DFT results

Substitutional magnesium on the dysprosium site (Mg_{Dy}) in KDyS₂ in R3̄m was studied in r2SCAN+rVV10 with HSE06 band edges, where its ZPL position for electron capture by a center of charge 0 equals 2.62 eV, its structural relaxation energy after a defect of charge 0 captures an electron equals 0.82 eV, its average phonon energy ⟨ħω⟩ for electron trapping at a defect of charge 0 equals 26 meV, its Huang–Rhys factor (lower bound) for electron capture in the 0 charge state equals 32.0, its classical electron capture barrier ΔEb (initial charge 0) equals 1.00 eV and its emission peak energy for radiative electron capture in charge state 0 equals 1.81 eV.